DFT results

## ZrICl [Cm, #8]
HSE06+D3(BJ) results
volume of the unit cell: 318.8 Å³
number of atoms in the cell: 12
volume per atom: 26.57 Å³

## RhAl$_2$ [Fm-3m, #225]
r²SCAN results
volume of the unit cell (Z = 4): 199.5 Å³

## Sr$_2$HfSe$_4$ [Pbam, #55]
r²SCAN results
volume of the unit cell (14 atoms): 397.0 Å³
volume per atom: 28.36 Å³

## CsCl-type YSb [Pm-3m, #221]
r2SCAN+rVV10 results
volume of the unit cell: 54.24 Å³
number of atoms in the cell: 2

## Li$_8$Cd$_4$InSn$_2$SbTe$_{16}$ [Pm, #6]
r²SCAN results
volume of the unit cell: 1068 Å³
number of atoms in the cell: 32

## wurtzite ZnO [P63mc]
DFT-LDA results
volume of the unit cell (4 atoms): 44.90 Å³

## LuCuO$_2$ [R-3m, #166]
r²SCAN results
volume of the unit cell (hexagonal axes, 12 atoms): 175.3 Å³

## Ti$_3$Rh$_2$Zn [P4/mmm, #123]
r²SCAN results
volume of the unit cell (Z = 1): 89.40 Å³
volume per atom: 14.90 Å³